PBE predicts that MnP-type PdGe has a volume of the conventional unit cell (8 atoms) of 132.8 Å³.

r²SCAN-L gives Ca3CoO [Pm-3m, #221] a cell volume V of 107.0 Å³ and a number of atoms in the cell of 5.

r²SCAN gives Pt4Cu7Au [P-3m1, #164] a unit cell volume of 162.1 Å³, a number of atoms in the cell of 12 and a volume per atom of 13.51 Å³.

SevenNet-0+D3(BJ) (machine-learned potential) predicts that LiAgAu2Cl8 [P-1] has a volume of the conventional unit cell of 276.5 Å³ and a number of formula units Z of 1.

r²SCAN+rVV10 gives Th3Sn2O8 [I4/mmm, #139] a volume of the conventional unit cell of 403.8 Å³ and a number of formula units Z of 2.

SevenNet-l3i5 (machine-learned potential) predicts that VAu3 [Pm-3m, #221] has a cell volume V (Z = 1) of 70.33 Å³.

r²SCAN gives BaCuScTe3 [Cmcm, #63] a unit cell volume (24 atoms) of 710.2 Å³ and a volume per atom of 29.59 Å³.

r²SCAN predicts that Rb2LiLa(BO3)2 [P21/c, #14] has a cell volume (Z = 4) of 721.0 Å³.

PBEsol gives Zn2CdGe3As6 [C2, #5] a unit-cell volume (24 atoms) of 558.0 Å³.

r²SCAN gives Zr2OsZn [Fm-3m, #225] a conventional cell volume (16 atoms) of 288.6 Å³.

PBE gives Ti5Te4 [I4/m, #87] a volume of the conventional unit cell (Z = 2) of 390.4 Å³.

r²SCAN predicts that ZrNiPt2 [P4/mmm, #123] has a cell volume V (4 atoms) of 60.92 Å³.

vdW-DF-cx predicts that 1T-Nb2CS2 [P-3m1] has a unit cell volume (Z = 1) of 78.60 Å³.

r²SCAN+D4 predicts that IrTeCl [P63mc, #186] has a conventional cell volume (6 atoms) of 144.0 Å³.

PET-OMAD-S (machine-learned potential) predicts that Cu2CdSnS4 [Fmm2, #42] has a unit cell volume (32 atoms) of 662.0 Å³ and a volume per atom of 20.69 Å³.

r²SCAN gives LaNiZr2N4 [Cmcm] a conventional cell volume of 408.0 Å³, a number of formula units Z of 4 and a volume per atom of 12.75 Å³.